Simulation summary

compound & symmetry & theory & real relative permittivity (n² − k²) at 633 nm & imaginary relative permittivity (2nk) at 633 nm \\
\hline
La$_{3}$In$_{4}$Ga$_{2}$ & C2/m & r2SCAN & 4.8 & 17 \\
Y$_{2}$ZrPd$_{5}$Al$_{2}$ & P4/mbm & r2SCAN & -4.8 & 11 \\
Ca2TiIr3Ge4 & P-4m2 & r2SCAN & -7.5 & 19 \\
Y$_{2}$SnN & P6$_{3}$/mmc & r2SCAN & -1.4 & 12 \\
D023 TiAl3 & I4/mmm & r2SCAN & 4.0 & 29 \\
Ho$_{4}$Ir$_{7}$Ge$_{6}$ & Im$\bar{3}$m & r2SCAN & 21 & 16 \\
RuCuZn$_{6}$ & Cmmm & r2SCAN & 0.98 & 17 \\
paramontroseite VO$_{2}$ & - & r2SCAN+U & 2.2 & 1.8 \\
URu2Zn & P4/mmm & r2SCAN & 5.3 & 35 \\
PaCuP$_{2}$ & I4/mmm & r2SCAN & 14 & 22 \\
Ta$_{2}$WSe$_{6}$ & C2/m & r2SCAN+rVV10 & 12 & 8.0 \\
Pd$_{6}$GaAs & P4/mmm & r2SCAN & -3.3 & 40 \\
Ca$_{3}$Zn$_{4}$Ge$_{4}$ & Immm & r2SCAN & 19 & 25 \\
CaZn3Ga2 & Immm & r2SCAN & -4.8 & 33 \\
La$_{2}$Rh$_{8}$As & Amm2 & r2SCAN & -10 & 23 \\
Sr$_{2}$Ag$_{4}$Ga$_{3}$Al & P$\bar{4}$m2 & r2SCAN & -16 & 13 \\